crystal & symmetry & theory & remark & result \\
\hline
RbMgSb & P63/mmc & HSEsol & - & unit-cell volume (Z = 2) 218.7 Å³; volume per atom 36.45 Å³ \\
cubic Zr$_{3}$NbC$_{4}$ & Pm$\bar{3}$m, no. 221 & PET-OMat-S (machine-learned potential) & - & volume of the unit cell 100.7 Å³; number of atoms in the cell 8 \\
rhombohedral CdHgSeTe & R3m, no. 160 & PET-OMAD-S (machine-learned potential) & - & cell volume V (hexagonal axes) 377.6 Å³; number of formula units Z 3 \\
tetragonal Cu$_{24}$CoSn$_{4}$W$_{3}$S$_{32}$ & I$\bar{4}$2m, no. 121 & DFT-r2SCAN & - & conventional cell volume 2380 Å³; number of atoms in the cell 128 \\
orthorhombic SrMg$_{2}$MoN$_{4}$ & Pmn2$_{1}$, no. 31 & DFT-r2SCAN & - & unit cell volume (16 atoms) 233.9 Å³ \\
trigonal In$_{4}$NAsSb$_{2}$ & P3m1, no. 156 & PET-OMat-S (machine-learned potential) & - & unit cell volume (Z = 1) 234.9 Å³; volume per atom 29.37 Å³ \\
tetragonal CaNiSiH & P4/nmm, no. 129 & r²SCAN+rVV10 & - & unit cell volume (8 atoms) 117.2 Å³; volume per atom 14.65 Å³ \\
2H-tungsten diselenide & P6$_{3}$/mmc, no. 194 & optB88-vdW & - & unit cell volume (Z = 2) 128.7 Å³ \\
rhombohedral WTa$_{2}$Mo$_{2}$C$_{5}$ & R3m, no. 160 & PET-OMAD-S (machine-learned potential) & - & cell volume V (hexagonal axes, 30 atoms) 314.9 Å³ \\
Hf2Co6B & P4/mmm & DFT-r2SCAN & - & cell volume V (9 atoms) 106.1 Å³; volume per atom 11.79 Å³ \\
rhombohedral PtTe$_{15}$O$_{48}$ & R$\bar{3}$, no. 148 & r²SCANh & - & unit cell volume (hexagonal axes) 2181 Å³; number of atoms in the cell 192 \\
orthorhombic V$_{5}$Ni & Cmmm, no. 65 & DFT-r2SCAN & - & conventional cell volume 152.3 Å³; number of atoms in the cell 12 \\
Na3AgS2 & Ibam & SevenNet-l3i5 (machine-learned potential) & - & conventional cell volume (Z = 4) 569.5 Å³; volume per atom 23.73 Å³ \\
orthorhombic Fe$_{2}$CoNi$_{5}$ & Pmmm, no. 47 & EAM (force field) & - & cell volume V 88.98 Å³; number of formula units Z 1 \\
monoclinic ordered Sc$_{0.625}$Al$_{0.375}$N & C2/m, no. 12 & PET-OMat-S (machine-learned potential) & - & conventional cell volume (32 atoms) 333.6 Å³ \\
SnHg3S4 & I-42m & DFT (LDA) & - & unit cell volume (16 atoms) 426.0 Å³ \\
cubic TiPtSi & F$\bar{4}$3m, no. 216 & DFT-PBEsol & - & cell volume 199.3 Å³; number of atoms in the cell 12; volume per atom 16.61 Å³ \\
LiClO4 & Cmcm & DFT-r2SCAN & - & cell volume V (24 atoms) 273.1 Å³; volume per atom 11.38 Å³ \\
monoclinic InAl$_{7}$N$_{5}$P$_{3}$ & Pm, no. 6 & DFT-HSE06 & - & volume of the unit cell (Z = 1) 227.8 Å³ \\
HgPbSeTe & R3m & PET-MAD-S 1.6 (machine-learned potential) & - & unit-cell volume (hexagonal axes) 457.0 Å³; number of formula units Z 3; volume per atom 38.09 Å³ \\
Ca3MgAl3Ge2 & P-62m & DFT-r2SCAN & - & unit cell volume 198.7 Å³; number of formula units Z 1; volume per atom 22.08 Å³ \\
rhombohedral BaSrCuZn & R3m, no. 160 & r²SCAN+rVV10 & - & unit-cell volume (hexagonal axes) 414.1 Å³; number of formula units Z 3; volume per atom 34.51 Å³ \\
rhombohedral Sr$_{2}$Al$_{2}$C$_{2}$O & R$\bar{3}$m, no. 166 & DFT-r2SCAN & - & volume of the unit cell (hexagonal axes, 21 atoms) 314.2 Å³ \\
tetragonal Sc$_{2}$AuAg$_{3}$ & P4mm, no. 99 & PET-OMat-S (machine-learned potential) & - & unit cell volume 113.4 Å³; number of atoms in the cell 6 \\
trigonal CdZn$_{3}$S$_{2}$Te$_{2}$ & P3m1, no. 156 & DFT-PBEsol & - & volume of the conventional unit cell 198.9 Å³; number of formula units Z 1 \\
cubic Ni$_{3}$Zn & Pm$\bar{3}$m, no. 221 & r²SCAN+rVV10 & - & conventional cell volume 43.60 Å³; number of formula units Z 1 \\
monoclinic Pd$_{2}$Pt$_{2}$GeSi$_{3}$ & Pm, no. 6 & PET-MAD-S 1.6 (machine-learned potential) & - & cell volume V 122.0 Å³; number of formula units Z 1; volume per atom 15.24 Å³ \\
rock-salt LaSe & Fm-3m & vdW-DF & - & conventional cell volume 241.9 Å³; number of atoms in the cell 8 \\
tetragonal BaMgSb & P4/nmm, no. 129 & DFT-r2SCAN & - & volume of the unit cell (6 atoms) 197.6 Å³ \\
TaWMoAs3 & R3 & GAM & doubtful: it relaxed to a cell whose proportions differ from the given one's by over 8% & unit cell volume (hexagonal axes, Z = 3) 285.9 Å³ \\
orthorhombic BaZnGeS$_{4}$ & I222, no. 23 & DFT-r2SCAN & - & unit-cell volume (14 atoms) 362.3 Å³ \\
Ti3CoIr2Al6 & Cmmm & PET-OMAD-S (machine-learned potential) & - & conventional cell volume 344.2 Å³; number of atoms in the cell 24 \\